With r2SCAN+rVV10 with HSE06 band edges, we obtain for a substitutional silicon impurity at the aluminum site in AlInAg$_2$Se$_4$ in #82 (Δμ at the growth limit of lowest defect ΔH$_f$) an E$_{form}$ at the VBM (q = +1) of -0.33 eV, an E$_{form}$ at the VBM (q = 0) of 1.25 eV and an E$_{form}$ at the VBM (q = -1) of 3.47 eV.

With r2SCAN with HSE06 band edges, we obtain for interstitial Li in rutile SnO2 in P42/mnm (in the growth that favours it most) an E$_{form}$ at the VBM (q = +1) of -2.37 eV and an E$_{form}$ at the VBM (q = 0) of 0.45 eV.

Calculations on a substitutional antimony impurity at the tellurium site in GaLaTe$_2$ in #11 (Wyckoff site 2e at 0.72, 0.25, 0.93, growth conditions giving the lowest defect formation energy) with r2SCAN+rVV10 with HSE06 band edges (remark: further charges may be stable) yield an E$_{form}$ at the VBM (q = +1) of 1.04 eV, an E$_{form}$ at the VBM (q = 0) of 1.25 eV and an E$_{form}$ at the VBM (q = -1) of 1.30 eV.

Calculations on a tellurium interstitial in NbAu$_3$Te$_4$ in #215 (Δμ at the growth limit of lowest defect ΔH$_f$) with r2SCAN+rVV10 with HSE06 band edges yield an E$_{form}$ at the VBM (q = +2) of 1.86 eV, an E$_{form}$ at the VBM (q = +1) of 2.22 eV, an E$_{form}$ at the VBM (q = 0) of 2.22 eV, an E$_{form}$ at the VBM (q = -1) of 3.11 eV and an E$_{form}$ at the VBM (q = -2) of 4.87 eV.

With r2SCAN with HSE06 band edges, we obtain for Cl on O's site in Hf3GeO8 in P-43m (site 4e at 0.2 0.2 0.2, in the growth that favours it most) (remark: further charges may be stable) an E$_{form}$ at the VBM (q = +1) of -0.57 eV.

Calculations on an indium-on-gallium antisite in ordered In$_{0.875}$Ga$_{0.125}$P in #216 (Δμ at the growth limit of lowest defect ΔH$_f$) with r2SCAN+rVV10 with HSE06 band edges (remark: Its formation energy is below zero at every Fermi level, so either the crystal takes up this defect in bulk, or a competing phase that would limit it isn't listed) yield an E$_{form}$ at the VBM (q = 0) of -0.28 eV.

With r2SCAN with HSE06 band edges, we obtain for a substitutional carbon impurity at the oxygen site in Bi$_2$O$_6$Se in #68 (Wyckoff 16i, x = 0.16, y = 0.18, z = 0.41, at equilibrium with the decomposition phases) (remark: further charges may be stable) an E$_{form}$ at the VBM (q = +2) of 3.44 eV, an E$_{form}$ at the VBM (q = +1) of 5.07 eV and an E$_{form}$ at the VBM (q = 0) of 7.13 eV.

Calculations on a substitutional germanium impurity at the antimony site in CsSbP$_2$O$_8$ in #147 (Δμ at the growth limit of lowest defect ΔH$_f$) with r2SCAN with HSE06 band edges (remark: further charges may be stable) yield an E$_{form}$ at the VBM (q = -1) of 3.12 eV.

With r2SCAN+rVV10 with HSE06 band edges, we obtain for F on Se's site in MgZnSe2 in Cm (site 2a at 0.68 0 0.55, in the growth that favours it most) an E$_{form}$ at the VBM (q = +1) of -0.31 eV, an E$_{form}$ at the VBM (q = 0) of 2.48 eV and an E$_{form}$ at the VBM (q = -1) of 4.36 eV.

With r2SCAN with HSE06 band edges, we obtain for the hydrogen interstitial in wurtzite gallium(III) arsenide (Δμ at the growth limit of lowest defect ΔH$_f$) an E$_{form}$ at the VBM (q = +1) of 1.60 eV, an E$_{form}$ at the VBM (q = 0) of 2.62 eV and an E$_{form}$ at the VBM (q = -1) of 2.90 eV.

Calculations on Zn vacancy in MgZn2S3 in Imm2 (in the growth that favours it most) with r2SCAN with HSE06 band edges (remark: further charges may be stable) yield an E$_{form}$ at the VBM (q = +4) of 1.70 eV, an E$_{form}$ at the VBM (q = +3) of 1.31 eV, an E$_{form}$ at the VBM (q = +2) of 1.29 eV, an E$_{form}$ at the VBM (q = 0) of 2.86 eV, an E$_{form}$ at the VBM (q = -1) of 3.65 eV and an E$_{form}$ at the VBM (q = -2) of 5.31 eV.

Calculations on Sr on Ag's site in Ag6SiO4(SeO4) in I41/amd (site 8e at 0 0.25 0.11, in equilibrium with the phases into which the crystal would decompose) with r2SCAN with HSE06 band edges yield an E$_{form}$ at the VBM (q = +1) of 1.29 eV and an E$_{form}$ at the VBM (q = 0) of 1.95 eV.

With r2SCAN+rVV10 with HSE06 band edges, we obtain for the hydrogen interstitial in InMg$_2$AgSe$_4$ in #8 (Δμ at the growth limit of lowest defect ΔH$_f$) (remark: further charges may be stable) an E$_{form}$ at the VBM (q = +1) of 0.68 eV and an E$_{form}$ at the VBM (q = -1) of 2.81 eV.

Calculations on a vacancy on the rubidium sublattice in YRbS$_2$ in #166 (Δμ at the growth limit of lowest defect ΔH$_f$) with r2SCAN+rVV10 with HSE06 band edges yield an E$_{form}$ at the VBM (q = +1) of 0.84 eV, an E$_{form}$ at the VBM (q = 0) of 1.18 eV and an E$_{form}$ at the VBM (q = -1) of 1.59 eV.

Calculations on Al on Ca's site in CaAlTaO5 in C2/c (in the growth that favours it most) with r2SCAN with HSE06 band edges yield an E$_{form}$ at the VBM (q = +1) of -1.99 eV, an E$_{form}$ at the VBM (q = 0) of 2.55 eV and an E$_{form}$ at the VBM (q = -1) of 7.11 eV.

With r2SCAN with HSE06 band edges, we obtain for a substitutional lanthanum impurity at the strontium site in SrSi$_7$N$_{10}$ in #7 (Δμ at the growth limit of lowest defect ΔH$_f$) (remark: further charges may be stable) an E$_{form}$ at the VBM (q = +1) of -2.18 eV.